DFT results

According to r²SCAN, Li8N2Te [I41md] has a wavenumber of the highest-lying longitudinal polar phonon of 638 cm⁻¹.
According to r2SCAN+U and HSE06, BaMgCoF6 [C2/c] has a wavenumber of the highest-lying longitudinal polar phonon of 529 cm⁻¹.
According to PBEsol+U, Ba4 O10 Ru3 [No. 64] has a wavenumber of the highest-lying longitudinal polar phonon of 745 cm⁻¹.
At the r2SCAN and r2SCAN+rVV10 level, cinnabar (HgS) [P3221] shows a wavenumber of the highest-lying longitudinal polar phonon of 358 cm⁻¹.